Crystal & Symmetry & Functional & V/N [Å³/atom] \\
\hline
tetragonal Nb$_7$Sn & I4/mmm, tetragonal & MACE-MPA-0 (machine-learned potential) & 18.5 \\